DFT results

With r2SCAN meta-GGA, we obtain for Li2B6O9F2 (space group Cc) a shear modulus of 19.8 GPa, a Young's modulus of 50.9 GPa, a Poisson ratio of 0.29, a density of 2.22 g/cm³, a hydrostatic bulk modulus of 31.8 GPa and a universal anisotropy index of 2.7.
With r2SCAN meta-GGA, we obtain for Ag4Mg8ZnAl3Te16 (space group P1) a shear modulus of 12 GPa and a Young's modulus of 32 GPa.